First-principles data

Q: What does r2SCAN give for Zr4Si2CN (P-3m1)?
A: The lowest zone-center optical phonon frequency (negative if imaginary) is 85.88 cm⁻¹.

Task: estimate the PBEsol result for β-silver cadmium iodide (I$\bar{4}$2m) ((100) in-plane biaxial strain of +1.2%).
Answer: lowest zone-center optical phonon frequency (negative if imaginary) 31.09 cm⁻¹, direction-averaged optical dielectric constant 5.042 and direction-averaged n(0) 2.245

Task: estimate the PBEsol result for cubic KLiO (F$\bar{4}$3m) (in the unit cell of LiAgO).
Answer: lowest zone-center optical phonon frequency (negative if imaginary) 267.4 cm⁻¹

Task: estimate the MACE-MPA-0+D3(BJ) (machine-learned potential) result for tetragonal AgTlS$_{2}$ (P$\bar{4}$m2).
Answer: lowest zone-center optical phonon frequency (negative if imaginary) 34.74 cm⁻¹

Q: What does r2SCAN give for YZrCu2Sn2 (P-6m2)?
A: The lowest zone-center optical phonon frequency (negative if imaginary) is 95.64 cm⁻¹.

Task: estimate the r2SCAN result for TiCr2 (Fd-3m) (+1.5% biaxial strain in the (001) plane).
Answer: lowest zone-center optical phonon frequency (negative if imaginary) 227.6 cm⁻¹

Q: What does PET-MAD-S 1.6 (machine-learned potential) give for rhombohedral NaYIn$_{2}$Cl$_{6}$ (R3)?
A: The lowest zone-center optical phonon frequency (negative if imaginary) is 30.40 cm⁻¹.

Q: What does PET-OMat-S (machine-learned potential) give for hexagonal Zr$_{3}$Ir$_{2}$PdAl$_{3}$ (P$\bar{6}$2m)?
A: The lowest zone-center optical phonon frequency (negative if imaginary) is 106.8 cm⁻¹.